Calculated properties

1. Mn₃CoP₄ (Pm): PBEsol+DMFT Sommerfeld constant 22.784 mJ/(mol K²)
2. a-Si₀.₈₇Mg₀.₁₃O₁.₈₇: r2SCAN+rVV10 (remark: a learned potential made the glass; the cells have voids) vibrational entropy (300 K) 1.73 k_B per atom, zero-point energy per atom 102 meV atom⁻¹
3. AgInSeS (I2₁2₁2₁): r2SCAN+rVV10 C_V,m at 50 K 42.0 J/(mol K), C_V,m at 100 K 68.0 J/(mol K), C_V,m at 200 K 88.4 J/(mol K), C_V,m at 298 K 94.0 J/(mol K), C_V,m at 600 K 98.4 J/(mol K), C_V,m at 1000 K 99.2 J/(mol K)
4. MgRu2Al3 (P4/mmm): PBEsol+DMFT Sommerfeld constant 3.318 mJ/(mol K²)
5. TiS2 (P42/mnm), at 6 GPa: PBEsol+DMFT Sommerfeld constant 0.309 mJ/(mol K²) [experimental value: TiS2 (P-3m1) at ambient pressure: Sommerfeld coefficient 0.81 mJ/(mol K²) (powder, low-temperature heat capacity)]
6. Zr3Ni (Cmcm): r2SCAN distance to the convex hull 5 meV atom⁻¹, cohesive energy (E_coh) 5.65 eV per atom, electronic DOS g(E_F) 1.11 per eV per atom, band value of the electronic specific heat coefficient 10.48 mJ/(mol K²), density 6.93 g/cm^3
7. Y₂Co₂Zn (Immm): r2SCAN distance to the convex hull 55 meV atom⁻¹, cohesive energy (E_coh) 4.01 eV per atom, electronic DOS g(E_F) 0.56 per eV per atom, band value of the electronic specific heat coefficient 6.65 mJ/(mol K²), density 6.44 g/cm^3
8. Ca₂Ir₄ZnGa₃ (P4̄m2): r2SCAN distance to the convex hull 24 meV atom⁻¹, cohesive energy (E_coh) 4.85 eV per atom, electronic DOS g(E_F) 0.36 per eV per atom, band value of the electronic specific heat coefficient 8.4 mJ/(mol K²), density 10.34 g/cm^3, heat of formation with spin-orbit effects included -0.565 eV per atom
9. LaYFe₂CGe₂ (010) surface (Cm), 4.0 Å film: PBEsol+DMFT Sommerfeld constant 17.409 mJ/(mol K²)
10. VGe2 (P6222), -2% biaxial strain in the (0001) plane: PBEsol+DMFT Sommerfeld constant 8.253 mJ/(mol K²)
11. Mg₂VF₆ (P4₂/mnm): r2SCAN+U C_V,m at 50 K 18.9 J/(mol K), C_V,m at 100 K 71.1 J/(mol K), C_V,m at 200 K 148.5 J/(mol K), C_V,m at 298 K 182.7 J/(mol K), C_V,m at 600 K 212.4 J/(mol K), C_V,m at 1000 K 220.5 J/(mol K)
12. Cu₂CdSiS₄ (I4̄2m): r2SCAN 50 K vibrational entropy 31.2 J/(mol K), 100 K vibrational entropy 84.0 J/(mol K), 200 K vibrational entropy 174.4 J/(mol K), 298 K vibrational entropy 240.8 J/(mol K), 600 K vibrational entropy 371.2 J/(mol K), 1000 K vibrational entropy 471.2 J/(mol K)